First-principles data

Crystal & Space group & Case & Theory & Remark & Highest phonon wavenumber at q = 0 (without LO–TO splitting) [cm⁻¹] \\
\hline
Al2Si2O7 & C2/m, monoclinic & - & r2SCAN & without LO-TO splitting & 1275 \\
Sn6CSi3 & R3m, rhombohedral & - & PBEsol & without LO-TO splitting & 695 \\
C9H6FeO8 & P-1, triclinic & at 1 GPa & HSE06+D3(BJ) & without LO-TO splitting & 3221 \\
AgInTe2O8 & C2/m, monoclinic & -1.5% biaxial strain in the (001) plane & r2SCAN & without LO-TO splitting & 846 \\